Computed values

Q: What does r2SCAN+rVV10 give for cubic RbCl(100)/rhombohedral AgScO2(01-12)?
A: The work of interfacial separation is 0.460 J/m^2, the shortest nearest-neighbor distance across the interface is 2.74 Å and the interfacial dipole shift is -0.885 eV.

Task: estimate the r²SCAN result for AuZnIn in F-43m.
Answer: volume-normalized absorption cross section of a small nanosphere in water (400–700 nm) 16 μm²/μm³ and volume-normalized absorption cross section of a small nanosphere in water (700–1350 nm) 1.9 μm²/μm³

Task: estimate the r²SCAN result for YMgSe2 in R3m.
Answer: real dielectric function ε1(633 nm) 9.3 and imaginary part of the dielectric function at 633 nm 4.4

Task: estimate the r²SCAN result for Zr2Ga on AlGaN2(10-10).
Answer: energy per unit interface area -0.33 J/m^2

Task: estimate the r2SCAN+rVV10 result for C24H24N6O8S2Zn in P-1.
Answer: effective mass of electrons 6.10 mₑ

Q: What does r²SCAN give for a Mn2Li2GeO5(100) slab in P21?
A: The surface formation energy is 0.92 J/m^2.

Q: What does HISS give for a MoCs2OBr5(100) slab in I4mm (15.0 Å thick film)?
A: The maximum site-projected spin moment is 0.506 μ_B.

Q: What does r²SCAN give for Ta3Mo5 intermetallic in Immm?
A: The formation energy per atom is -0.19 eV per atom.